Calculated properties

Task: estimate the r2SCAN+rVV10 result for Fm-3m YB12(100) on top of Fd-3m HfMo2(100).
Answer: ideal work of separation (W_sep) 6.15 J m⁻², shortest interatomic distance across the interface 2.30 Å and contact potential 1.65 eV

Task: estimate the r2SCAN+U result for B6MnO18Sr6Y [P-1].
Answer: rigidity modulus 46.3 GPa, Young modulus 118 GPa, Poisson's ratio 0.27, mass per unit volume 4.30 g/cm3, bulk modulus B 85.0 GPa and universal anisotropy 0.29